DFT results

At the MS2 level, barringerite (Fe2P) shows a conventional cell volume (Z = 3) of 97.65 Å³.
According to r2SCAN, NpCr2Rb2S6 in #12 has a cell volume V (Z = 2) of 551.5 Å³.
At the PBEsol level, IrCo3Ti2 in #31 shows a unit cell volume (12 atoms) of 147.3 Å³.
At the r2SCAN+rVV10 level, ZnSr2I6 in #2 shows a cell volume (Z = 2) of 737.1 Å³ and a volume per atom of 40.95 Å³.
At the r2SCAN level, BaV3Te3 in P21/m shows a unit-cell volume of 365.5 Å³ and a number of formula units Z of 2.
According to r2SCAN, AuAgLaSr in #38 has a volume of the conventional unit cell (8 atoms) of 232.2 Å³ and a volume per atom of 29.03 Å³.
At the r2SCAN+rVV10 level, Al4La7RbSi4As2Te2 in #166 shows a unit cell volume (hexagonal axes, 60 atoms) of 1630 Å³.
At the r2SCAN level, Os3Ir7Al11 in Cmmm shows a volume of the conventional unit cell of 1127 Å³, a number of formula units Z of 4 and a volume per atom of 13.42 Å³.
At the PBEsol level, β-AlGaO3 shows a unit cell volume of 202.1 Å³ and a number of formula units Z of 4.
At the PET-OMat-S (machine-learned potential) level, SnSc2GeSb2Te8 in #21 shows a cell volume V (28 atoms) of 889.9 Å³.
According to r2SCAN, S in #154 has a conventional cell volume of 82.13 Å³ and a number of atoms in the cell of 3.
According to r2SCAN+rVV10, ThSr2P2 in #166 has a unit cell volume (hexagonal axes, Z = 3) of 497.2 Å³ and a volume per atom of 33.15 Å³.
At the r2SCAN level, CaPaV2O8 in I-4m2 shows a unit-cell volume of 324.2 Å³, a number of formula units Z of 2 and a volume per atom of 13.51 Å³.
According to sX-LDA, Ac2CdO4 in #139 has a conventional cell volume of 223.3 Å³ and a number of atoms in the cell of 14.
According to r2SCAN+D4, Ga3Na in #225 has a unit-cell volume of 297.6 Å³ and a number of formula units Z of 4.
According to r2SCAN, InCu2Li6 in #71 has a cell volume V of 278.3 Å³ and a number of formula units Z of 2.
At the MACE-MPA-0 (machine-learned potential) level, BiSnAu2 in #187 shows a unit cell volume (Z = 1) of 100.7 Å³.
At the rev-vdW-DF2 level, PbCl2 in P63mc shows a volume of the conventional unit cell of 183.8 Å³ and a number of formula units Z of 2.
At the r2SCAN level, Nb9Se in #63 shows a cell volume V of 718.0 Å³, a number of atoms in the cell of 40 and a volume per atom of 17.95 Å³.
According to MS-PBEl, Cd2ZrSb in #119 has a conventional cell volume of 174.7 Å³, a number of formula units Z of 2 and a volume per atom of 21.83 Å³.
At the PET-OMat-S (machine-learned potential) level, C14 Os2Ce shows a unit cell volume (Z = 4) of 222.0 Å³.
According to PBE, TaPb2LaO6 in #12 has a unit-cell volume (20 atoms) of 318.0 Å³.
According to PBEsol, AuZr2Y in #99 has a unit-cell volume (4 atoms) of 90.22 Å³ and a volume per atom of 22.55 Å³.
At the PBE+D3(BJ) level, ReWS3Se in #156 shows a unit-cell volume of 108.2 Å³ and a number of formula units Z of 1.